Calculated properties

r²SCAN+rVV10 predicts that cubic CO2 [No. 225] has a cell volume V of 88.04 Å³, a number of atoms in the cell of 12 and a volume per atom of 7.336 Å³. r2SCAN meta-GGA gives tetragonal thallium palladium fluoride (Tl2PdF4) [No. 139] a cell volume V of 252.6 Å³ and a number of atoms in the cell of 14. DFT (PBEsol) predicts that monoclinic ordered Zr0.5Ti0.5O2 [No. 13] has a cell volume V of 152.9 Å³ and a number of atoms in the cell of 12. optB88-vdW gives tetragonal Zn2GeSiAs4 [No. 82] a cell volume V of 371.9 Å³ and a number of formula units Z of 2. r2SCAN meta-GGA gives PbCdS2 [R-3m] a cell volume V (hexagonal axes) of 280.2 Å³ and a number of formula units Z of 3. r2SCAN meta-GGA predicts that hexagonal lead sulfide (PbS) [No. 194] has a cell volume V of 107.0 Å³, a number of formula units Z of 2 and a volume per atom of 26.75 Å³. DFT (PBEsol) predicts that chalcopyrite CdSnP2 [I-42d] has a cell volume V (Z = 4) of 400.3 Å³ and a volume per atom of 25.02 Å³. DFT (PBEsol) predicts that monoclinic zinc mercury vanadium oxide (Zn3HgV4O14) [No. 5] has a cell volume V of 557.4 Å³ and a number of formula units Z of 2. r2SCAN meta-GGA predicts that TiAl [C2/m] has a cell volume V (8 atoms) of 128.8 Å³. r2SCAN meta-GGA predicts that ZrNiGe half-Heusler has a cell volume V (12 atoms) of 200.9 Å³. rev-vdW-DF2 gives WGeSiO6 [P2] a cell volume V (Z = 1) of 151.9 Å³ and a volume per atom of 16.88 Å³. SevenNet-l3i5 (machine-learned potential) gives orthorhombic potassium copper selenide (KCuSe) [No. 63] a cell volume V (Z = 4) of 410.4 Å³ and a volume per atom of 34.20 Å³. DFT-LDA predicts that cubic W3Pt intermetallic [No. 221] has a cell volume V of 60.52 Å³, a number of formula units Z of 1 and a volume per atom of 15.13 Å³. DFT (PBEsol) gives rhombohedral BeSiP2 [No. 160] a cell volume V (hexagonal axes) of 198.4 Å³ and a number of formula units Z of 3. r2SCAN meta-GGA gives Hf2Ti2C3 [C2/m] a cell volume V of 182.0 Å³ and a number of atoms in the cell of 14. r2SCAN meta-GGA predicts that Rb2Sb2STe3 [P1] has a cell volume V of 330.8 Å³ and a number of formula units Z of 1. rev-vdW-DF2 gives trigonal zirconium tantalum iodide (ZrTaI6) [No. 162] (remark: doubtful: the cells may be in different spin or electronic states, so their differences needn't come from the stated change) a cell volume V (Z = 1) of 282.6 Å³. r²SCAN+rVV10 predicts that monoclinic sodium bismuth uranium sulfide (Na2Bi2US6) [No. 12] has a cell volume V (22 atoms) of 558.4 Å³. r2SCAN meta-GGA predicts that tetragonal Al2RuCu2 intermetallic [No. 139] has a cell volume V (Z = 2) of 127.4 Å³ and a volume per atom of 12.74 Å³. optB86b-vdW gives Ca3ZnO [Pm-3m] a cell volume V of 109.3 Å³ and a number of formula units Z of 1. AM05 gives monoclinic cesium magnesium thallium telluride (CsMgTlTe2) [No. 12] a cell volume V (Z = 4) of 806.1 Å³ and a volume per atom of 40.31 Å³. r2SCAN meta-GGA gives NaAuO2 [Cmcm] a cell volume V of 234.7 Å³, a number of atoms in the cell of 16 and a volume per atom of 14.67 Å³. DFT (PBEsol) gives tetragonal ordered Sn0.8Ge0.2Se [No. 79] a cell volume V (20 atoms) of 512.0 Å³ and a volume per atom of 25.60 Å³. r2SCAN meta-GGA gives hexagonal barium cadmium selenide (BaCd3Se4) [No. 194] a cell volume V (16 atoms) of 412.0 Å³.